According to r²SCAN, tetragonal MnAg3Zn12 (space group P4/mmm) has an energy above hull of 33 meV/atom, a cohesive energy of 1.87 eV/atom, a states at Fermi level of 0.27 per eV per atom, an unenhanced Sommerfeld coefficient of 10.1 mJ/(mol K²) and a density of 8.29 g/cm³. According to PBEsol+DMFT, tetragonal Hf3Ru2Co (space group P4/mmm) has an electronic heat capacity coefficient γ of 10.470 mJ/(mol K²). According to r2SCAN+U, triclinic Ba2Fe(BO3)2 (space group P-1) has an isochoric heat capacity (50 K) of 43 J/(mol K), an isochoric heat capacity (100 K) of 100 J/(mol K), an isochoric heat capacity (200 K) of 160 J/(mol K), an isochoric heat capacity (298 K) of 192 J/(mol K), an isochoric heat capacity (600 K) of 241 J/(mol K) and an isochoric heat capacity (1000 K) of 260 J/(mol K). At the r²SCAN level, orthorhombic BaTiOF4 (space group Pbcm) shows an isochoric heat capacity (50 K) of 34.3 J/(mol K), an isochoric heat capacity (100 K) of 74.9 J/(mol K), an isochoric heat capacity (200 K) of 123.2 J/(mol K), an isochoric heat capacity (298 K) of 144.9 J/(mol K), an isochoric heat capacity (600 K) of 165.9 J/(mol K) and an isochoric heat capacity (1000 K) of 171.5 J/(mol K). At the r²SCAN level, kesterite copper magnesium tin selenide (Cu2MgSnSe4) shows an isochoric heat capacity (50 K) of 72.8 J/(mol K), an isochoric heat capacity (100 K) of 135.2 J/(mol K), an isochoric heat capacity (200 K) of 177.6 J/(mol K), an isochoric heat capacity (298 K) of 188.8 J/(mol K), an isochoric heat capacity (600 K) of 196.8 J/(mol K) and an isochoric heat capacity (1000 K) of 198.4 J/(mol K). According to PBEsol+DMFT, cubic RuPtGaAl (space group F-43m) has an electronic heat capacity coefficient γ of 3.460 mJ/(mol K²). According to PET-MAD, harmonic, at constant volume, on a structure that the potential relaxed and DFT didn't, InSiPS2 (space group P63mc) has a harmonic heat capacity at 298 K by a learned potential of 107.0 J/(mol K). According to r²SCAN, C15 EuPt2 has an isochoric heat capacity (50 K) of 38.7 J/(mol K), an isochoric heat capacity (100 K) of 61.5 J/(mol K), an isochoric heat capacity (200 K) of 71.1 J/(mol K), an isochoric heat capacity (298 K) of 73.2 J/(mol K), an isochoric heat capacity (600 K) of 74.4 J/(mol K) and an isochoric heat capacity (1000 K) of 74.7 J/(mol K). At the r²SCAN level, Ti3SnC2 MAX phase (space group P63/mmc) shows an energy above hull of 0.0 meV/atom, a cohesive energy of 6.32 eV/atom, a states at Fermi level of 0.33 per eV per atom, an unenhanced Sommerfeld coefficient of 4.74 mJ/(mol K²), a density of 5.97 g/cm³ and a formation energy with spin-orbit coupling of -0.892 eV/atom. Experiment gives it a density of 5.95 g/cm³ (theoretical density from lattice parameters). At the PBEsol+DMFT level, CrFe2Co (space group I-4m2) (on the lattice of CrFe2Rh) shows an electronic heat capacity coefficient γ of 46.24 mJ/(mol K²). According to r²SCAN, tetragonal Ca2MgZn4Ge3 (space group P-4m2) has an energy above hull of 54 meV/atom, a cohesive energy of 2.73 eV/atom, a states at Fermi level of 0.20 per eV per atom, an unenhanced Sommerfeld coefficient of 4.7 mJ/(mol K²) and a density of 5.03 g/cm³. According to PBEsol+DMFT, trigonal PtAlNi (space group P3m1) has an electronic heat capacity coefficient γ of 7.803 mJ/(mol K²).